crystal; space group; system; method; remark; result; expt.
hexagonal soda ash; -; -1.5% biaxial strain in the (0001) plane, other dimensions held; DFT-HSE06; -; "avg. NN distance rNN 1.666 Å; distance from sodium to the closest atom in its first coordination shell 2.307 Å; d_max from Na to its first coordination shell 2.578 Å"; -
AlTi2O5; Cmcm; -; DFT-r2SCAN; -; net magnetization 0.1 Bohr magnetons per atom; -
yttrium orthovanadate (YVO4); I41/amd; -; G0W0+BSE; -; "lowest direct exciton binding energy 1.082 eV; excitation energy of the lowest-lying bright excitonic state 4.584 eV; index of refraction n at a wavelength of 589 nm accounting for electron-hole attraction 2.049"; refractive index = 1.97 (at 800 nm)
SrCuSn2; Cmcm; -; DFT-r2SCAN; -; "r.m.s. band velocity at the Fermi level 0.80 ×10⁶ m/s; electron–phonon coupling-weighted log-average phonon energy ħω_log 8.6 meV; ħω̄_2 11 meV; product λ⟨ω²⟩ of electron-phonon coupling strength and mean-square phonon energy 54 meV²; phonon energy at which the cumulative electron-phonon coupling λ(ω) reaches half its total 8.5 meV; energy of the highest-frequency phonon mode 25 meV"; -
rock-salt CaTe; Fm-3m; +3% biaxial strain in the (110) plane; WC; -; calculated lowest direct bandgap 2.350 eV; -
CsKFe2Si2O8; P21; -; r2SCAN+U+rVV10, for one domain at 0 K; -; abs(d33) 0.0 pC/N; -
PbCoPuO6; P-31c; -; r2SCAN+U shifted to the HSE06 gap; -; "calculated offset of the absorption onset above the band gap 0.08 eV; lowest photon energy with direct absorption coefficient α_dir ≥ 10 μm⁻¹ 2.56 eV; direct optical absorption coefficient α at λ = 589 nm 0.00 per μm; ideal PCE at 0.5 μm absorber thickness (direct transitions only) 14.5 %"; -
Zn8CrTa7O28; P1; -; DFT-r2SCAN; the magnetic order is undecided; net magnetization 0.0 Bohr magnetons per atom; -
TiMo2Al2; P4/mbm; -; SevenNet-l3i5 (machine-learned potential); doubtful: it relaxed to a cell whose proportions differ from the given one's by over 8%; heat of formation -0.1 eV atom⁻¹; -
potassium metathioborate (KBS2); R-3c; -; G0W0 from r2SCAN; -; calculated G₀W₀ quasiparticle band gap 4.88 eV; -
CaGe2P2; R-3m; -; BEEF-vdW; -; D(E) averaged from about 0.2 eV below to about 0.2 eV above EF 0.059 states/eV per atom; -
Ta5AlGe2; I4/mcm; -; DFT-r2SCAN; -; "real permittivity ε′ at 633 nm 5.1; imaginary part of the dielectric constant at a wavelength of 633 nm 20"; -
LiAgC2; P-6m2; -; DFT-PBEsol; -; "cell parameter a 3.753 Å; cell length c 5.269 Å; ρ 3.586 g/cm³; avg. NN distance rNN 1.690 Å"; -
hafnium titanate (HfTiO4); P21; (10-1) surface plane; DFT-r2SCAN; -; surface energy per unit area 1.2 J/m²; -
Ag2ZnAl3; P63/mmc; -; DFT-r2SCAN; -; "CIE L* 92; CIELAB a* -1; b* value 1; chroma (C*ab) 1"; -
La4SbTeSe2; Imma; -; r2SCAN+rVV10; -; D(EF) with spin-orbit interaction 0.50 per eV per atom; -